DFT results

Formula & Space group & Method & Formation energy relative to the convex hull [meV/atom] & Cohesive energy of the solid [eV per atom] & D(E$_{F}$) [per eV per atom] & γ$_{band}$ [mJ/(mol K²)] & Density ρ [g/cc] \\
\hline
ZrFeAl3 & Pnma & r2SCAN & 144 & 4.56 & 0.40 & 4.75 & 4.62 \\